Calculated properties

Calculations on ZnCa2P2 in No. 139 with PBEsol+D3 yield an average volume per atom of 24.2 Å^3/atom. With MACE-MPA-0 (machine-learned potential), we obtain for GaZn3 in No. 71 (+2% biaxial strain in the (001) plane) an average volume per atom of 16.5 Å^3/atom.